2H-BaMnO3 (space group P6_3/mmc); DFT-PBEsol; unit cell volume (Z = 2): 133.3 Å³
trigonal SnO2 (space group P3_221); DFT (r2SCAN); unit cell volume: 150.7 Å³; number of formula units Z: 3
orthorhombic CsAgO2 (space group Pmmm); MACE-MPA-0 (machine-learned potential); unit cell volume: 81.68 Å³; number of atoms in the cell: 4
monoclinic Ba4PtP (space group P2/m); DFT (LDA); unit cell volume: 251.3 Å³; number of atoms in the cell: 6; volume per atom: 41.88 Å³
tetragonal YCo2As2 (space group I4/mmm); hybrid DFT (HSE06); unit cell volume (10 atoms): 155.9 Å³
tetragonal InGa2AlAs4 (space group I-4); hybrid DFT (HSE06); unit cell volume (16 atoms): 387.3 Å³
orthorhombic K2S3 (space group Cmc2_1); DFT-PBEsol; unit cell volume (Z = 4): 517.5 Å³
rhombohedral BaMg4AgZn2 (space group R-3m); DFT (r2SCAN); unit cell volume (hexagonal axes, Z = 3): 582.7 Å³; volume per atom: 24.28 Å³
orthorhombic TiNb3NiCu3 (space group Pmm2); SevenNet-0 (machine-learned potential) (remark: doubtful: it relaxed to a cell whose proportions differ from the given one's by over 8%); unit cell volume: 118.2 Å³; number of atoms in the cell: 8
tetragonal Al2SbP (space group P-4m2); HSEsol; unit cell volume: 96.76 Å³; number of formula units Z: 1
tetragonal GaScP2 (space group P-4m2); DFT-PBEsol; unit cell volume (Z = 2): 181.2 Å³; volume per atom: 22.66 Å³
In5AlP6 (space group P-4m2); DFT-PBEsol; unit cell volume (Z = 1): 293.7 Å³
BiSb3S3Te3 (space group Cm); PET-MAD-S 1.6+D3(BJ) (machine-learned potential); unit cell volume: 581.9 Å³; number of formula units Z: 2
orthorhombic MgAl5 (space group Amm2); DFT (r2SCAN); unit cell volume: 202.7 Å³; number of atoms in the cell: 12; volume per atom: 16.89 Å³
cubic TiRuIrAl (space group F-43m); DFT (r2SCAN); unit cell volume: 222.6 Å³; number of formula units Z: 4; volume per atom: 13.91 Å³
KI (space group Fm-3m); DFT (r2SCAN); unit cell volume (8 atoms): 356.4 Å³
triclinic In3AlP2Bi2 (space group P1); DFT-PBEsol; unit cell volume: 471.9 Å³; number of formula units Z: 2
rhombohedral MnSe (space group R-3m); SevenNet-0 (machine-learned potential); unit cell volume (hexagonal axes): 120.2 Å³; number of atoms in the cell: 6
tetragonal W5SiB2 (space group I4/mcm); DFT-PBEsol; unit cell volume: 400.0 Å³; number of formula units Z: 4; volume per atom: 12.50 Å³
hexagonal YZnGa (space group P6_3mc); DFT (r2SCAN); unit cell volume: 119.7 Å³; number of formula units Z: 2
rhombohedral LiRuO3 (space group R-3c); MACE-MPA-0 (machine-learned potential); unit cell volume (hexagonal axes): 301.5 Å³; number of formula units Z: 6; volume per atom: 10.05 Å³
orthorhombic TaPt2Si3 (space group Pmc2_1); DFT-PBEsol; unit cell volume (12 atoms): 180.7 Å³
CdS (space group Cmcm); vdW-DF-C09; unit cell volume (Z = 4): 167.7 Å³
orthorhombic Sr2AuZn3 (space group Imm2); MACE-MPA-0 (machine-learned potential); unit cell volume: 308.1 Å³; number of atoms in the cell: 12